Calculated properties

* O5Te2(100) slab (P21), outermost layer O, subsurface O: r2SCAN filled surface-state position with respect to the VB maximum 0.45 eV, direction-averaged surface stress (tensile positive) -0.8 N/m
* Cl2Cu2O5Te2(100) slab (P-4), outermost layer half a plane of O, subsurface Cl: r2SCAN filled surface-state position with respect to the VB maximum 0.17 eV, energy of the lowest unoccupied surface state below the CBM 0.34 eV, direction-averaged surface stress (tensile positive) 0.2 N/m
* LiIO3 (Pna21), (110) surface, ending in O over I and O: r2SCAN filled surface-state position with respect to the VB maximum 0.18 eV, energy of the lowest unoccupied surface state below the CBM 0.15 eV, direction-averaged surface stress (tensile positive) 0.4 N/m
* BaFe4O7(10-11) slab (P63/m), outermost layer half a plane of O, subsurface Ba (out of BaO2), 2 O (out of BaO2), Fe, Fe, O, half a plane of O and Fe: r2SCAN+U filled surface-state position with respect to the VB maximum 0.45 eV, energy of the lowest unoccupied surface state below the CBM 0.50 eV, direction-averaged surface stress (tensile positive) 0.3 N/m